Simulation summary

Co4MgS8Zn (F-43m), neutral interstitial copper atom (Cu_i), 28-atom cell, μi = μi(pure element)
functional: DFT (LDA)
remark: doubtful: it includes the strain energy of another functional's geometry
formation energy: 1.1 eV

ordered Zr0.125Ti0.875N (Fm-3m), neutral vacant titanium site (Va_Ti), Wyckoff position 24d at (0, 0.25, 0.25), in the Ti-rich limit
functional: DFT (r2SCAN)
formation energy: 2.8 eV

Cu3TeS3F (R3m), neutral Cu-on-S antisite, 32-atom cell, from the pure elements
functional: DFT (PBEsol)
formation energy: 1.7 eV

N2OZr8 (C2/m), neutral vacant zirconium site (Va_Zr) (12-fold site), 33-atom cell, μi = μi(pure element)
functional: BEEF-vdW
remark: doubtful: it includes the strain energy of another functional's geometry
formation energy: 2.6 eV

Ga2In5P3Sb4 (Cm), neutral indium self-interstitial (In_i), 42-atom cell, μi = μi(pure element)
functional: mBEEF
remark: doubtful: it includes the strain energy of another functional's geometry
formation energy: 1.3 eV

In2Mg9Sn (P4/mmm), neutral vacant magnesium site (Va_Mg) (site 2 of 4), 24-atom cell, μi = μi(pure element)
functional: DFT (r2SCAN)
formation energy: 0.8 eV

NbPdTe5 (Pnma), neutral vacant niobium site (Va_Nb), Nb-rich growth conditions
functional: r2SCAN+rVV10
formation energy: 4.1 eV

Ge3NdNi (Cmmm), neutral vacant nickel site (Va_Ni), Ni-rich growth conditions
functional: DFT (r2SCAN)
formation energy: 1.2 eV

AsCa2Cu2Sb (P-6m2), neutral vacant arsenic site (Va_As), 24-atom cell, μi = μi(pure element)
functional: DFT (r2SCAN)
formation energy: 4.0 eV

Y4Zn3In (R-3m), neutral Zn vacancy (8-fold site), 32-atom cell, from the pure elements
functional: SOGGA
remark: doubtful: it includes the strain energy of another functional's geometry
formation energy: 1.6 eV

Ag5Ge2O6 (P-31m), neutral Ag vacancy (10-fold site), 39-atom cell, from the pure elements
functional: hybrid DFT (HSE06)
remark: doubtful: it includes the strain energy of another functional's geometry
formation energy: -0.8 eV

BaNd4Os5Si15 (I4), neutral Nd vacancy, Nd-rich
functional: DFT (r2SCAN)
formation energy: 5.2 eV

Ta3ReSe8 (Imm2), neutral Se vacancy (site 1 of 4), 24-atom cell, from the pure elements
functional: PET-OMat-S (machine-learned potential)
remark: doubtful: it includes the strain energy of another functional's geometry
formation energy: 2.8 eV

Mo2Ta (P-3m1), neutral interstitial boron atom (B_i), 36-atom supercell, Mo-rich conditions
functional: SOGGA
remark: doubtful: it includes the strain energy of another functional's geometry
formation energy: 1.0 eV

BaSi2O5 (Pnma), neutral O vacancy, site 8d at 0.22 0.05 0.35, O-rich
functional: DFT (r2SCAN)
formation energy: 5.6 eV

PbSc2Se4 (Pnma), neutral vacant selenium site (Va_Se), Se-rich growth conditions
functional: r2SCAN+rVV10
formation energy: 3.6 eV

Sr3VN3 (Cmcm), neutral V vacancy, 28-atom cell, from the pure elements
functional: MACE-MPA-0 (machine-learned potential)
formation energy: 5.0 eV

As3K6NbO (P213), neutral vacant niobium site (Va_Nb), Nb-rich growth conditions
functional: r2SCAN+rVV10
remark: ends as As on Nb's site beside a vacancy of As
formation energy: 4.3 eV

Ni5PdAl2 (P4/mmm), neutral Al vacancy, Al-rich
functional: DFT (r2SCAN)
formation energy: 3.1 eV

Mg2N3Ta (C2/m), neutral vacant nitrogen site (Va_N), N-rich growth conditions
functional: DFT (r2SCAN)
formation energy: 3.6 eV

Ta7V3O20 (Cmmm), neutral O vacancy, O-rich
functional: DFT (r2SCAN)
formation energy: 5.8 eV

Pt3Au2Cu4 (C2/m), neutral Pt vacancy (next to 3 Au, 6 Cu and 3 Pt), 36-atom cell, from the pure elements
functional: DFT (PBEsol)
formation energy: 1.1 eV

Al2Hf6Ru (P-62m), neutral vacant hafnium site (Va_Hf) (13-fold site), 27-atom cell, μi = μi(pure element)
functional: AM05
remark: doubtful: it includes the strain energy of another functional's geometry
formation energy: 3.3 eV

Ca2Ga4NiRh3 (P-4m2), neutral vacant gallium site (Va_Ga) (site 2 of 3), 30-atom cell, μi = μi(pure element)
functional: PET-MAD-S 1.6 (machine-learned potential)
formation energy: 1.9 eV

BiLuO3 (R3c), neutral vacant oxygen site (Va_O), O-rich growth conditions
functional: DFT (r2SCAN)
formation energy: 4.7 eV

HfPdRhSn (F-43m), neutral antisite tin on the rhodium sublattice (Sn_Rh), 32-atom cell, μi = μi(pure element)
functional: DFT (PBEsol)
formation energy: 2.5 eV

AgAu2Mg4Rh (R-3m), neutral vacant magnesium site (Va_Mg) (next to 1 Ag, 4 Au, 6 Mg and 3 Rh), 32-atom cell, μi = μi(pure element)
functional: TPSS
remark: doubtful: it includes the strain energy of another functional's geometry
formation energy: 1.4 eV

double perovskite CoMnO6Y2, neutral vacant cobalt site (Va_Co), Co-rich growth conditions
functional: r2SCAN+U
formation energy: 3.4 eV

Ni12P7Zr2 (P-6), neutral vacant phosphorus site (Va_P), Wyckoff position 1e (2/3, 1/3, 0), P-rich conditions
functional: DFT (r2SCAN)
formation energy: 1.8 eV

Ac2MnNiO6 (C2/m), neutral vacant nickel site (Va_Ni), 40-atom cell, μi = μi(pure element)
functional: BEEF-vdW
remark: doubtful: it includes the strain energy of another functional's geometry
formation energy: 2.0 eV

HgSe3Zn2 (Cc), neutral vacant mercury site (Va_Hg), Hg-rich growth conditions
functional: r2SCAN+rVV10
formation energy: 2.2 eV

Ba2Mg4GaSn3 (P-4m2), neutral Mg vacancy (site 2 of 3), 30-atom cell, from the pure elements
functional: DFT (PBEsol)
remark: doubtful: the cell's symmetry or starting geometry may have kept it from a lower structure
formation energy: 1.9 eV